{"formula": "SrAuPdSi2", "sg": "I-4m2", "xc": "r2SCAN+SOC", "unit cell volume [Å³]": 190.4, "number of formula units Z": 2, "volume per atom [Å³]": 19.04}
{"formula": "Be2Zn3S3Te2", "sg": "R3m", "xc": "DFT-r2SCAN", "unit cell volume (hexagonal axes, 30 atoms) [Å³]": 628.7}
{"formula": "WO3", "sg": "Pm-3m", "xc": "DFT-PBE", "unit cell volume [Å³]": 55.20, "number of formula units Z": 1}
{"formula": "NbW3", "sg": "Fm-3m", "xc": "r2SCAN+SOC", "unit cell volume (Z = 4) [Å³]": 261.2}
{"formula": "Pd2CuSn2", "sg": "P-3m1", "xc": "r2SCAN+SOC", "unit cell volume [Å³]": 91.90, "number of atoms in the cell": 5, "volume per atom [Å³]": 18.38}
{"formula": "TiGeO4", "sg": "P-421m", "xc": "DFT-PBE", "unit cell volume [Å³]": 122.8, "number of formula units Z": 2}
{"formula": "In4AlSb2As3", "sg": "R3m", "xc": "DFT (LDA)", "unit cell volume (hexagonal axes, 30 atoms) [Å³]": 871.8, "volume per atom [Å³]": 29.06}
{"formula": "ReTc5Sn2As12", "sg": "Cmc21", "xc": "r2SCAN+rVV10", "unit cell volume [Å³]": 1371, "number of atoms in the cell": 80}
{"formula": "CsCuMnBr6", "sg": "P1", "xc": "r2SCAN+U+rVV10", "unit cell volume (Z = 1) [Å³]": 268.7, "volume per atom [Å³]": 29.86}
{"formula": "Ba5GaRu2O11", "sg": "Pnma", "xc": "DFT-r2SCAN", "unit cell volume [Å³]": 1228, "number of formula units Z": 4, "volume per atom [Å³]": 16.16}
{"formula": "TiRuAgPt", "sg": "Pmmm", "xc": "DFT-PBEsol", "unit cell volume [Å³]": 58.98, "number of atoms in the cell": 4}
{"formula": "Zn2SeTe", "sg": "R3m", "xc": "Stillinger-Weber (force field)", "unit cell volume (hexagonal axes) [Å³]": 307.7, "number of formula units Z": 3, "volume per atom [Å³]": 25.64}
{"formula": "Zn6S3Se2Te", "sg": "R3m", "xc": "DFT-r2SCAN", "unit cell volume (hexagonal axes, Z = 3) [Å³]": 794.1}
{"formula": "SiGe", "sg": "Pmm2", "xc": "PET-OMat-S (machine-learned potential)", "unit cell volume [Å³]": 175.6, "number of atoms in the cell": 8}
{"formula": "Fe5Ge2", "sg": "R-3m", "xc": "DFT-r2SCAN", "unit cell volume (hexagonal axes, 21 atoms) [Å³]": 257.7}
{"formula": "GdPt2Ge2", "sg": "P4/nmm", "xc": "DFT-r2SCAN", "unit cell volume (10 atoms) [Å³]": 186.0}
{"formula": "Hf2TiVN", "sg": "P4/mmm", "xc": "DFT-PBEsol", "unit cell volume (Z = 1) [Å³]": 77.41}
{"formula": "InAlO2", "sg": "R-3m", "xc": "SevenNet-l3i5 (machine-learned potential)", "unit cell volume (hexagonal axes) [Å³]": 143.7, "number of formula units Z": 3, "volume per atom [Å³]": 11.97}
{"formula": "Cu2TiSe3", "sg": "C2/m", "xc": "PET-OMat-S (machine-learned potential)", "unit cell volume [Å³]": 475.6, "number of atoms in the cell": 24}
{"formula": "GeSc2S4", "sg": "Cccm", "xc": "DFT-PBEsol", "remark": "doubtful: it relaxed to a cell whose proportions differ from the given one's by over 8%", "unit cell volume [Å³]": 560.8, "number of formula units Z": 4, "volume per atom [Å³]": 20.03}
{"formula": "half-Heusler LiCdN", "sg": "F-43m", "xc": "DFT (LDA)", "unit cell volume [Å³]": 143.0, "number of atoms in the cell": 12, "volume per atom [Å³]": 11.92}
{"formula": "Zr2NbMn8Al", "sg": "P3m1", "xc": "SevenNet-0 (machine-learned potential)", "unit cell volume [Å³]": 163.1, "number of atoms in the cell": 12}
{"formula": "Cu2HgGeS2Te2", "sg": "Fmm2", "xc": "r2SCAN-L", "unit cell volume (Z = 4) [Å³]": 783.9}
{"formula": "rock-salt SnSe", "sg": "Fm-3m", "xc": "DFT-r2SCAN", "unit cell volume [Å³]": 218.2, "number of formula units Z": 4}